When orthorhombic Ge(N2H6)F6·H2O in #62 is calculated with r²SCAN+rVV10, the electron effective mass is 0.78 m_e.
We ran r²SCAN on monoclinic Ag2ZnGeSSe3 in #8 and found that its electron effective mass is 0.09 m_e.